## monoclinic lanthanum americium iodide LaAmI4 [No. 15]
r2SCAN+rVV10 shifted to the HSE06 gap results
calculated onset–gap separation (E_onset − E_gap): 0.02 eV
direct optical absorption onset E_onset at 10 μm⁻¹: 0.69 eV
direct-transition absorption coefficient α(589 nm): 17 per μm
ideal solar cell efficiency η (thickness L = 0.5 μm, direct absorption): 16.9 %

## rhombohedral nickel molybdenum fluoride NiMoF6 [No. 148]
r2SCAN+U shifted to the HSE06 gap results
calculated onset–gap separation (E_onset − E_gap): 0.19 eV
direct optical absorption onset E_onset at 10 μm⁻¹: 3.81 eV
direct-transition absorption coefficient α(589 nm): 0.00 per μm
ideal solar cell efficiency η (thickness L = 0.5 μm, direct absorption): 2.9 %

## Ag5IF4 [C2/m]
r2SCAN shifted to the HSE06 gap results
calculated onset–gap separation (E_onset − E_gap): 0.74 eV
direct optical absorption onset E_onset at 10 μm⁻¹: 3.22 eV
direct-transition absorption coefficient α(589 nm): 2.9 per μm
ideal solar cell efficiency η (thickness L = 0.5 μm, direct absorption): 22.3 %

## Cs2CeSe2I2 [I4/mmm]
r2SCAN+rVV10 shifted to the HSE06 gap results
calculated onset–gap separation (E_onset − E_gap): 0.15 eV
direct optical absorption onset E_onset at 10 μm⁻¹: 2.10 eV
direct-transition absorption coefficient α(589 nm): 10 per μm
ideal solar cell efficiency η (thickness L = 0.5 μm, direct absorption): 27.1 %

## rhombohedral rubidium nickel palladium fluoride Rb2Ni3PdF12 [No. 166]
r2SCAN+U shifted to the HSE06 gap results
calculated onset–gap separation (E_onset − E_gap): 0.06 eV
direct optical absorption onset E_onset at 10 μm⁻¹: 3.17 eV
direct-transition absorption coefficient α(589 nm): 1.9 per μm
ideal solar cell efficiency η (thickness L = 0.5 μm, direct absorption): 22.8 %

## triclinic NiFe2V3(PO4)6 [No. 1]
r2SCAN+U shifted to the HSE06 gap results
calculated onset–gap separation (E_onset − E_gap): 0.03 eV
direct optical absorption onset E_onset at 10 μm⁻¹: 2.75 eV
direct-transition absorption coefficient α(589 nm): 0.76 per μm
ideal solar cell efficiency η (thickness L = 0.5 μm, direct absorption): 18.5 %

## monoclinic Na4EuGe2S6 [No. 5]
r2SCAN shifted to the HSE06 gap results
calculated onset–gap separation (E_onset − E_gap): 0.07 eV
direct optical absorption onset E_onset at 10 μm⁻¹: 2.83 eV
direct-transition absorption coefficient α(589 nm): 0.00 per μm
ideal solar cell efficiency η (thickness L = 0.5 μm, direct absorption): 10.3 %

## Ba4LaRu3O12 [C2/m]
r2SCAN shifted to the HSE06 gap results
calculated onset–gap separation (E_onset − E_gap): 0.11 eV
direct optical absorption onset E_onset at 10 μm⁻¹: 2.13 eV
direct-transition absorption coefficient α(589 nm): 9.3 per μm
ideal solar cell efficiency η (thickness L = 0.5 μm, direct absorption): 27.1 %

## tetragonal Sr2CuGaO3S [No. 129]
r2SCAN shifted to the HSE06 gap results
calculated onset–gap separation (E_onset − E_gap): 0.16 eV
direct optical absorption onset E_onset at 10 μm⁻¹: 3.97 eV
direct-transition absorption coefficient α(589 nm): 0.51 per μm
ideal solar cell efficiency η (thickness L = 0.5 μm, direct absorption): 13.2 %

## rhombohedral Rb2CdGeBr6 [No. 148]
r2SCAN+rVV10 shifted to the HSE06 gap results
calculated onset–gap separation (E_onset − E_gap): 0.77 eV
direct optical absorption onset E_onset at 10 μm⁻¹: 2.99 eV
direct-transition absorption coefficient α(589 nm): 0.00 per μm
ideal solar cell efficiency η (thickness L = 0.5 μm, direct absorption): 3.5 %

## rhombohedral iridium(III) iodide [No. 148]
r2SCAN+rVV10 shifted to the HSE06 gap results
calculated onset–gap separation (E_onset − E_gap): 0.13 eV
direct optical absorption onset E_onset at 10 μm⁻¹: 2.67 eV
direct-transition absorption coefficient α(589 nm): 0.00 per μm
ideal solar cell efficiency η (thickness L = 0.5 μm, direct absorption): 12.7 %

## trigonal calcium copper fluoride CaCu2F9 [No. 150]
r2SCAN shifted to the HSE06 gap results
calculated onset–gap separation (E_onset − E_gap): 0.01 eV
direct-transition absorption coefficient α(589 nm): 9.1 per μm
ideal solar cell efficiency η (thickness L = 0.5 μm, direct absorption): 26.0 %

## triclinic RbPoS3 [No. 2]
r2SCAN+rVV10 shifted to the HSE06 gap results
calculated onset–gap separation (E_onset − E_gap): 0.32 eV
direct optical absorption onset E_onset at 10 μm⁻¹: 2.88 eV
direct-transition absorption coefficient α(589 nm): 2.7 per μm
ideal solar cell efficiency η (thickness L = 0.5 μm, direct absorption): 19.7 %

## triclinic ZnIn2Te3S [No. 1]
r2SCAN+rVV10 shifted to the HSE06 gap results
calculated onset–gap separation (E_onset − E_gap): 0.07 eV
direct optical absorption onset E_onset at 10 μm⁻¹: 2.50 eV
direct-transition absorption coefficient α(589 nm): 3.5 per μm
ideal solar cell efficiency η (thickness L = 0.5 μm, direct absorption): 25.8 %

## rhombohedral zinc telluride [No. 166]
r2SCAN+rVV10 shifted to the HSE06 gap results
calculated onset–gap separation (E_onset − E_gap): 0.86 eV
direct optical absorption onset E_onset at 10 μm⁻¹: 2.89 eV
direct-transition absorption coefficient α(589 nm): 0.18 per μm
ideal solar cell efficiency η (thickness L = 0.5 μm, direct absorption): 9.4 %

## monoclinic cesium lead zinc telluride Cs2PbZn2Te4 [No. 12]
r2SCAN+rVV10 shifted to the HSE06 gap results
calculated onset–gap separation (E_onset − E_gap): 0.78 eV
direct optical absorption onset E_onset at 10 μm⁻¹: 3.03 eV
direct-transition absorption coefficient α(589 nm): 0.64 per μm
ideal solar cell efficiency η (thickness L = 0.5 μm, direct absorption): 13.1 %

## trigonal lithium actinium bismuth hydride LiAcBiH [No. 156]
r2SCAN shifted to the HSE06 gap results
calculated onset–gap separation (E_onset − E_gap): 0.51 eV
direct optical absorption onset E_onset at 10 μm⁻¹: 2.55 eV
direct-transition absorption coefficient α(589 nm): 0.20 per μm
ideal solar cell efficiency η (thickness L = 0.5 μm, direct absorption): 14.2 %

## trigonal sodium lithium mercury oxide NaLiHgO2 [No. 156]
r2SCAN shifted to the HSE06 gap results
calculated onset–gap separation (E_onset − E_gap): 0.01 eV
direct optical absorption onset E_onset at 10 μm⁻¹: 2.11 eV
direct-transition absorption coefficient α(589 nm): 10 per μm
ideal solar cell efficiency η (thickness L = 0.5 μm, direct absorption): 32.5 %

## rhombohedral niobium ruthenium silicide Nb2Ru3Si2 [No. 160]
r2SCAN shifted to the HSE06 gap results
calculated onset–gap separation (E_onset − E_gap): 0.56 eV
direct optical absorption onset E_onset at 10 μm⁻¹: 2.01 eV
direct-transition absorption coefficient α(589 nm): 17 per μm
ideal solar cell efficiency η (thickness L = 0.5 μm, direct absorption): 13.8 %

## orthorhombic neodymium sesquisulfide [No. 62]
r2SCAN shifted to the HSE06 gap results
remark: 4f levels left out
calculated onset–gap separation (E_onset − E_gap): 0.79 eV
direct optical absorption onset E_onset at 10 μm⁻¹: 2.97 eV
direct-transition absorption coefficient α(589 nm): 0.99 per μm
ideal solar cell efficiency η (thickness L = 0.5 μm, direct absorption): 13.1 %

## RbKUS4 [Cmcm]
r2SCAN+rVV10 shifted to the HSE06 gap results
calculated onset–gap separation (E_onset − E_gap): 0.13 eV
direct optical absorption onset E_onset at 10 μm⁻¹: 1.62 eV
ideal solar cell efficiency η (thickness L = 0.5 μm, direct absorption): 29.0 %

## vysotskite (PdS) [P42/m]
r2SCAN shifted to the HSE06 gap results
calculated onset–gap separation (E_onset − E_gap): 0.22 eV
direct optical absorption onset E_onset at 10 μm⁻¹: 1.75 eV
direct-transition absorption coefficient α(589 nm): 28 per μm
ideal solar cell efficiency η (thickness L = 0.5 μm, direct absorption): 22.8 %

## monoclinic thallium lanthanum promethium sulfide Tl3La2PmS6 [No. 12]
r2SCAN+rVV10 shifted to the HSE06 gap results
remark: 4f levels left out
calculated onset–gap separation (E_onset − E_gap): 0.83 eV
direct optical absorption onset E_onset at 10 μm⁻¹: 3.91 eV
direct-transition absorption coefficient α(589 nm): 0.00 per μm
ideal solar cell efficiency η (thickness L = 0.5 μm, direct absorption): 1.8 %

## monoclinic NiTeSe2 [No. 4]
r2SCAN+rVV10 shifted to the HSE06 gap results
calculated onset–gap separation (E_onset − E_gap): 0.40 eV
direct optical absorption onset E_onset at 10 μm⁻¹: 1.97 eV
direct-transition absorption coefficient α(589 nm): 19 per μm
ideal solar cell efficiency η (thickness L = 0.5 μm, direct absorption): 21.6 %

## monoclinic AgBi2Se3F [No. 11]
r2SCAN shifted to the HSE06 gap + spin-orbit coupling results
calculated onset–gap separation (E_onset − E_gap): 0.31 eV
direct optical absorption onset E_onset at 10 μm⁻¹: 1.27 eV
direct-transition absorption coefficient α(589 nm): 44 per μm
ideal solar cell efficiency η (thickness L = 0.5 μm, direct absorption): 17.9 %

## monoclinic NaC6O2Br4 [No. 14]
r2SCAN+rVV10 shifted to the HSE06 gap results
calculated onset–gap separation (E_onset − E_gap): 0.00 eV
direct optical absorption onset E_onset at 10 μm⁻¹: 1.33 eV
direct-transition absorption coefficient α(589 nm): 0.00 per μm
ideal solar cell efficiency η (thickness L = 0.5 μm, direct absorption): 16.7 %

## monoclinic sodium cerium magnesium sulfide Na2CeMgS4 [No. 10]
r2SCAN shifted to the HSE06 gap results
calculated onset–gap separation (E_onset − E_gap): 0.13 eV
direct optical absorption onset E_onset at 10 μm⁻¹: 2.59 eV
direct-transition absorption coefficient α(589 nm): 0.00 per μm
ideal solar cell efficiency η (thickness L = 0.5 μm, direct absorption): 13.7 %

## monoclinic potassium strontium thorium telluride K2SrThTe4 [No. 10]
r2SCAN+rVV10 shifted to the HSE06 gap results
calculated onset–gap separation (E_onset − E_gap): 0.75 eV
direct optical absorption onset E_onset at 10 μm⁻¹: 2.92 eV
direct-transition absorption coefficient α(589 nm): 0.016 per μm
ideal solar cell efficiency η (thickness L = 0.5 μm, direct absorption): 8.3 %

## Na2PbHfTe4 [P2/m]
r2SCAN shifted to the HSE06 gap + spin-orbit coupling results
calculated onset–gap separation (E_onset − E_gap): 0.36 eV
direct optical absorption onset E_onset at 10 μm⁻¹: 1.87 eV
ideal solar cell efficiency η (thickness L = 0.5 μm, direct absorption): 16.0 %

## Pb2SnS4 [Cmmm]
r2SCAN+rVV10 shifted to the HSE06 gap results
calculated onset–gap separation (E_onset − E_gap): 0.94 eV
direct optical absorption onset E_onset at 10 μm⁻¹: 2.56 eV
direct-transition absorption coefficient α(589 nm): 3.7 per μm
ideal solar cell efficiency η (thickness L = 0.5 μm, direct absorption): 11.0 %

## orthorhombic PuBrCl3 [No. 63]
r2SCAN+rVV10 shifted to the HSE06 gap results
calculated onset–gap separation (E_onset − E_gap): 0.33 eV
direct optical absorption onset E_onset at 10 μm⁻¹: 2.35 eV
direct-transition absorption coefficient α(589 nm): 0.00 per μm
ideal solar cell efficiency η (thickness L = 0.5 μm, direct absorption): 15.1 %

## triclinic Bi2Te7Cl8 [No. 2]
r2SCAN shifted to the HSE06 gap + spin-orbit coupling results
calculated onset–gap separation (E_onset − E_gap): 0.00 eV
direct optical absorption onset E_onset at 10 μm⁻¹: 1.97 eV
direct-transition absorption coefficient α(589 nm): 18 per μm
ideal solar cell efficiency η (thickness L = 0.5 μm, direct absorption): 29.6 %